{"compound": "AuPd", "space_group": "No. 166", "method": "r2SCAN meta-GGA", "unit cell volume (hexagonal axes) [Å³]": 97.52, "number of atoms in the cell": 6, "volume per atom [Å³]": 16.25}
{"compound": "Fe2Cs13O5", "space_group": "No. 150", "method": "GGA-PBEsol", "cell volume [Å³]": 1278, "number of formula units Z": 1}
{"compound": "Ti4Bi8O21", "space_group": "No. 5", "method": "r2SCAN meta-GGA", "cell volume V [Å³]": 1762, "number of atoms in the cell": 132}
{"compound": "Ga2Au4Y3", "space_group": "No. 12", "method": "r2SCAN meta-GGA", "unit cell volume (18 atoms) [Å³]": 377.1}
{"compound": "Li3PTe4", "space_group": "No. 121", "method": "HISS", "cell volume [Å³]": 470.8, "number of formula units Z": 2}
{"compound": "ordered PbS0.25Se0.25Te0.5", "space_group": "No. 6", "method": "rev-vdW-DF2", "volume of the conventional unit cell [Å³]": 254.3, "number of atoms in the cell": 8}
{"compound": "Y8GaAl2", "space_group": "C2/m", "method": "r2SCAN meta-GGA", "cell volume V (Z = 2) [Å³]": 618.9}
{"compound": "In3Al4P4Sb3", "space_group": "R3m", "method": "PET-OMat-S (machine-learned potential)", "cell volume (hexagonal axes) [Å³]": 1121, "number of formula units Z": 3, "volume per atom [Å³]": 26.69}
{"compound": "bcc molybdenum", "method": "GGA-PBE", "cell volume V [Å³]": 31.54, "number of atoms in the cell": 2}
{"compound": "GaTa3C", "space_group": "No. 63", "method": "r2SCAN meta-GGA", "cell volume (Z = 4) [Å³]": 291.6, "volume per atom [Å³]": 14.58}
{"compound": "Rh7Ir2", "space_group": "No. 162", "method": "PET-OMat-S (machine-learned potential)", "conventional cell volume [Å³]": 127.2, "number of formula units Z": 1, "volume per atom [Å³]": 14.13}
{"compound": "C6H21BN3P", "space_group": "No. 9", "method": "optPBE-vdW", "cell volume V [Å³]": 1083, "number of atoms in the cell": 128}
{"compound": "Ti3Mo2Pt", "space_group": "P4/mmm", "method": "optB88-vdW", "conventional cell volume (6 atoms) [Å³]": 94.59, "volume per atom [Å³]": 15.76}
{"compound": "ordered AgIn0.5Ga0.5O2", "space_group": "No. 164", "method": "r2SCAN+rVV10", "volume of the conventional unit cell (8 atoms) [Å³]": 105.4, "volume per atom [Å³]": 13.17}
{"compound": "SnTi2Ca2O8", "space_group": "No. 12", "method": "HSE06 hybrid DFT", "conventional cell volume [Å³]": 334.2, "number of atoms in the cell": 26, "volume per atom [Å³]": 12.86}
{"compound": "GaAlSb2", "space_group": "P-4m2", "method": "GGA-PBE", "unit cell volume [Å³]": 244.1, "number of atoms in the cell": 8}